Formula	Space group	System	Theory	Result
CsCu2AuS2	C2/m	interstitial H	r2SCAN+rVV10, against HSE06's band edges	donor level below the CBM 1.90 eV; acceptor charge transition level referenced to the VBM 1.47 eV; depth of the defect's deepest level from the nearer band edge 0.83 eV
BeTe	F-43m, cubic	H at an interstitial site (H_i)	r2SCAN, against HSE06's band edges	donor level below the CBM 1.76 eV; interstitial hydrogen acceptor energy EA − EV 0.94 eV; depth of the defect's deepest level from the nearer band edge 0.94 eV
Li2Be3S4	P-4m2	P on S's site	r2SCAN, against HSE06's band edges	donor level below the CBM 3.45 eV; dopant acceptor level above the valence band maximum 0.68 eV; depth of the defect's deepest level from the nearer band edge 0.68 eV
AcCuS2	P21/c	interstitial H	r2SCAN, against HSE06's band edges	donor level below the CBM 1.34 eV; interstitial hydrogen acceptor energy EA − EV 0.90 eV; depth of the defect's deepest level from the nearer band edge 0.90 eV